{"formula": "Mg2AuRh", "sg": "P4/mmm", "xc": "GGA-PBEsol", "conventional cell volume (4 atoms) [Å³]": 62.78}
{"formula": "WNi4", "sg": "I4/m", "xc": "HSE12s", "conventional cell volume [Å³]": 111.8, "number of formula units Z": 2}
{"formula": "Tb2Ti2O5S2", "sg": "I4/mmm", "xc": "r²SCAN+rVV10", "conventional cell volume (Z = 2) [Å³]": 324.9, "volume per atom [Å³]": 14.77}
{"formula": "La2Cu2Ge3", "sg": "Cmcm", "xc": "r²SCAN", "conventional cell volume (28 atoms) [Å³]": 573.2}
{"formula": "BiGaHfSnO8", "sg": "Imm2", "xc": "r²SCAN", "conventional cell volume (24 atoms) [Å³]": 290.2}
{"formula": "La3BeN3", "sg": "P4/mmm", "xc": "r²SCAN", "conventional cell volume [Å³]": 118.8, "number of atoms in the cell": 7, "volume per atom [Å³]": 16.97}
{"formula": "KLu2F7", "sg": "Cmmm", "xc": "r²SCAN+rVV10", "conventional cell volume (20 atoms) [Å³]": 316.4}
{"formula": "PtCo2CuAl4", "sg": "R-3m", "xc": "r²SCAN", "conventional cell volume (hexagonal axes, Z = 3) [Å³]": 297.9}
{"formula": "LiSO3F", "sg": "C2/m", "xc": "CHGNet 0.3.0+D3(BJ) (machine-learned potential)", "conventional cell volume [Å³]": 293.9, "number of atoms in the cell": 24, "volume per atom [Å³]": 12.24}
{"formula": "Eu2CdN2", "sg": "I4/mmm", "xc": "r²SCAN", "conventional cell volume [Å³]": 177.3, "number of atoms in the cell": 10}
{"formula": "LiAuI4", "sg": "P21/c", "xc": "r²SCAN+rVV10", "conventional cell volume (Z = 2) [Å³]": 398.5}
{"formula": "SrB6", "sg": "Pm-3m", "xc": "r²SCAN", "conventional cell volume [Å³]": 73.62, "number of formula units Z": 1}
{"formula": "Al3Ga3As2Sb4", "sg": "C222", "xc": "HSE", "conventional cell volume (24 atoms) [Å³]": 519.6, "volume per atom [Å³]": 21.65}
{"formula": "beta-HgCrO4", "xc": "r²SCAN", "conventional cell volume (Z = 4) [Å³]": 360.2}
{"formula": "Sc2LaSi6", "sg": "P6/mmm", "xc": "PET-OMat-S (machine-learned potential)", "conventional cell volume (Z = 1) [Å³]": 167.9, "volume per atom [Å³]": 18.66}
{"formula": "SrScAgTe3", "sg": "P2_1/m", "xc": "GGA-PBEsol", "conventional cell volume (Z = 2) [Å³]": 340.4}
{"formula": "WN", "sg": "P6_3mc", "xc": "PET-OMAD-S (machine-learned potential)", "conventional cell volume (Z = 2) [Å³]": 45.97}
{"formula": "Hf2CB", "sg": "P4/nmm", "xc": "GAM", "conventional cell volume [Å³]": 102.7, "number of formula units Z": 2}
{"formula": "Li3AuO", "sg": "Pm-3m", "xc": "PW91", "conventional cell volume [Å³]": 62.45, "number of atoms in the cell": 5}
{"formula": "Ca4Au4Bi3As", "sg": "Imm2", "xc": "HSE", "conventional cell volume [Å³]": 619.0, "number of atoms in the cell": 24}
{"formula": "PbHgSSe", "sg": "P3m1", "xc": "DFT-LDA", "conventional cell volume [Å³]": 122.3, "number of atoms in the cell": 4, "volume per atom [Å³]": 30.57}
{"formula": "thortveitite (Sc2Si2O7)", "sg": "C2/m", "xc": "r²SCAN", "conventional cell volume (22 atoms) [Å³]": 254.5, "volume per atom [Å³]": 11.57}
{"formula": "Ti3Cu4", "sg": "I4/mmm", "xc": "AM05", "conventional cell volume [Å³]": 188.6, "number of formula units Z": 2, "volume per atom [Å³]": 13.47}
{"formula": "TiMoO4F2", "sg": "Pm", "xc": "r²SCAN+rVV10", "conventional cell volume [Å³]": 95.76, "number of atoms in the cell": 8, "volume per atom [Å³]": 11.97}
{"formula": "LaYGa2Al2", "sg": "P-3m1", "xc": "PET-OMat-S (machine-learned potential)", "conventional cell volume (Z = 1) [Å³]": 137.7}
{"formula": "AgZnInTe3", "sg": "P1", "xc": "r²SCAN", "conventional cell volume (6 atoms) [Å³]": 193.0}
{"formula": "La6SbSe2S3", "sg": "C2/m", "xc": "r²SCAN+rVV10", "conventional cell volume [Å³]": 665.8, "number of atoms in the cell": 24}
{"formula": "WCoSi", "sg": "Ama2", "xc": "r²SCAN", "conventional cell volume [Å³]": 287.5, "number of formula units Z": 8}
{"formula": "Ge5TeSe4", "sg": "C2/m", "xc": "r²SCAN+rVV10", "conventional cell volume [Å³]": 455.0, "number of atoms in the cell": 20}
{"formula": "La3InO6", "sg": "R-3", "xc": "r²SCAN", "conventional cell volume (hexagonal axes, Z = 6) [Å³]": 1013}
{"formula": "PtCu6", "sg": "R-3m", "xc": "r²SCAN", "conventional cell volume (hexagonal axes, Z = 3) [Å³]": 254.3}
{"formula": "CsSmP4O12", "sg": "P2_1/c", "xc": "r²SCAN", "conventional cell volume [Å³]": 1008, "number of formula units Z": 4}